Calculated properties

r2SCAN predicts that orthorhombic Li2CrN2 (Pna21) has a magnetic moment per formula unit of 2.0 μB. r2SCAN+rVV10 gives PbCl2-type BaBrCl (Pnma) a magnetic moment per formula unit of 0.00 μB. PBE gives orthorhombic Na2BeO2 (Ibam) a magnetic moment per formula unit of 0.00 μB. LDA gives hexagonal U4MoCr (P6/mmm) a magnetic moment per formula unit of 0.00 μB. r2SCAN gives hexagonal BaSi2 (P6/mmm) a magnetic moment per formula unit of 0.00 μB. r2SCAN predicts that LiAsSe2 (P21/c) has a magnetic moment per formula unit of 0.00 μB. r2SCAN predicts that monoclinic RbTaO3 has a magnetic moment per formula unit of 0.00 μB. r2SCAN predicts that orthorhombic BaMgO2 (Cmcm) has a magnetic moment per formula unit of 0.00 μB. r2SCAN+U predicts that monoclinic Cs3K2VF9 (C2/m) has a magnetic moment per formula unit of 1.00 μB. r2SCAN+U predicts that HfV2MoO6 (R3) has a magnetic moment per formula unit of 0.00 μB. r2SCAN predicts that Y2PdAs2 (P63/mmc) has a magnetic moment per formula unit of 0.00 μB. r2SCAN predicts that trigonal MgInZrN3 (P3m1) has a magnetic moment per formula unit of 0.00 μB.